DFT results

PrBr3 in P63/m | r²SCAN+rVV10 | cell volume V 242.4 Å³ | number of formula units Z 2
MgHgZnS3 in Cm | r²SCAN+D3(BJ) | unit-cell volume (12 atoms) 266.6 Å³
SbSe2Sn in #11 | DFT (r2SCAN) | cell volume 233.3 Å³ | number of atoms in the cell 8
OV6 in #162 | PET-OMat-S (machine-learned potential) | conventional cell volume (7 atoms) 110.4 Å³
PS2Se2Y in #2 | r²SCAN+rVV10 | cell volume 306.1 Å³ | number of formula units Z 2 | volume per atom 25.51 Å³
rock-salt lead selenide | PW91 | conventional cell volume 243.9 Å³ | number of formula units Z 4
Ge3PtSiTa2W in #6 | DFT-PBE | cell volume V 129.8 Å³ | number of formula units Z 1
Bi3InTe3 in #160 | GFN1-xTB (tight binding) | cell volume V (hexagonal axes) 637.4 Å³ | number of formula units Z 3
Ti4ZnZr in #123 | DFT (r2SCAN) | unit-cell volume 106.1 Å³ | number of atoms in the cell 6
Au in Fm-3m | DFT-PBE | volume of the conventional unit cell 71.83 Å³ | number of atoms in the cell 4
RbSbTe2 in #166 | r²SCAN+rVV10 | conventional cell volume (hexagonal axes, 12 atoms) 442.1 Å³ | volume per atom 36.84 Å³
kesterite copper nickel tin sulfide | SevenNet-l3i5 (machine-learned potential) | volume of the unit cell 310.8 Å³ | number of atoms in the cell 16
STeZn2 in #115 | Stillinger-Weber (force field) | unit-cell volume 96.93 Å³ | number of formula units Z 1 | volume per atom 24.23 Å³
CoNb in #221 | DFT-PBE | cell volume 29.32 Å³ | number of atoms in the cell 2
BeAu2 in I4/mmm | optB88-vdW | unit cell volume 87.20 Å³ | number of atoms in the cell 6
AuKSe2 in #127 | MACE-MPA-0 (machine-learned potential) | unit cell volume (8 atoms) 240.6 Å³ | volume per atom 30.07 Å³
N2NbY in #62 | SevenNet-0 (machine-learned potential) | cell volume V (16 atoms) 205.9 Å³ | volume per atom 12.87 Å³
Ca2H6Pb in #164 | DFT-PBE | conventional cell volume (9 atoms) 126.3 Å³
Co3GeNiSi in #31 | MACE-MPA-0 (machine-learned potential) | volume of the unit cell (12 atoms) 133.8 Å³ | volume per atom 11.15 Å³
Al7Pd16Ta6 in #225 | DFT (LDA) | cell volume V (Z = 4) 1703 Å³
AlCu7 in #225 | DFT (r2SCAN) | unit cell volume (32 atoms) 377.0 Å³
Al2Fe2Si3 in #86 | DFT (r2SCAN) | conventional cell volume (28 atoms) 398.4 Å³
lanthanum trialuminide in #63 | DFT (r2SCAN) | unit-cell volume 361.6 Å³ | number of atoms in the cell 16 | volume per atom 22.60 Å³
gamma-boron | r²SCAN+rVV10 | unit cell volume (28 atoms) 194.9 Å³
MoS3Ti in #11 | DFT (r2SCAN) | unit cell volume 169.7 Å³ | number of atoms in the cell 10
CuInY2 in #123 | DFT-PBEsol | conventional cell volume (Z = 1) 93.07 Å³
O5SbV in #15 | r²SCAN+rVV10 | unit cell volume 395.4 Å³ | number of formula units Z 4
Ca2HoUO6 in R3 | r²SCAN+U | unit cell volume (hexagonal axes) 437.4 Å³ | number of atoms in the cell 30 | volume per atom 14.58 Å³
Mg2Hf7O16 in R-3 | SevenNet-0 (machine-learned potential) | conventional cell volume (hexagonal axes, 75 atoms) 901.3 Å³
CdCs2I6Sn in #83 | DFT-PBE | unit cell volume (Z = 1) 461.7 Å³ | volume per atom 46.17 Å³
MgIn2N2 in R-3m | DFT (r2SCAN) | unit cell volume (hexagonal axes, Z = 3) 218.4 Å³ | volume per atom 14.56 Å³
LaAl in Cmcm | optB88-vdW | volume of the conventional unit cell 423.0 Å³ | number of formula units Z 8